DFT results

* Ba2Mn2CoF10 in No. 12: PBE+U total magnetic moment 0.00 μB/formula unit
* CrKr2F10 in No. 166: r2SCAN+rVV10 total magnetic moment 0.00 μB/formula unit
* Cs2NaSbCl6 double perovskite in No. 225: rev-vdW-DF2 total magnetic moment 0.00 μB/formula unit
* MnZr2N3 in No. 12: r2SCAN total magnetic moment 0.00 μB/formula unit
* TiClF in No. 194: r2SCAN (remark: another spin order may be lower) total magnetic moment 1.24 μB/formula unit
* Li7Rh2Cd4Ge3 in No. 115: r2SCAN total magnetic moment 0.00 μB/formula unit
* karelianite (vanadium sesquioxide): HSE06 (remark: other calculations of this phase find no net moment) total magnetic moment 4.0 μB/formula unit
* Na2CdGeO4 in No. 82: r2SCAN total magnetic moment 0.00 μB/formula unit
* Be(OH)2 (beryllium hydroxide) in No. 144: r2SCAN total magnetic moment 0.00 μB/formula unit
* Na3EuBi2S6 in C2/m: r2SCAN (remark: another spin order may be lower) total magnetic moment 6.03 μB/formula unit
* Ca4AuSb3 in P21/c: r2SCAN total magnetic moment 0.00 μB/formula unit
* FeTi2Ga2 in No. 127: WC (remark: another spin order may be lower) total magnetic moment 0.86 μB/formula unit
* CsScTe3 in Cmcm: r2SCAN total magnetic moment 0.00 μB/formula unit
* Y2SiO4S in Pbcm: r2SCAN total magnetic moment 0.00 μB/formula unit
* TiGeO4 in No. 30: r2SCAN total magnetic moment 0.00 μB/formula unit
* HfTa4WN6 in No. 143: r2SCAN total magnetic moment 0.00 μB/formula unit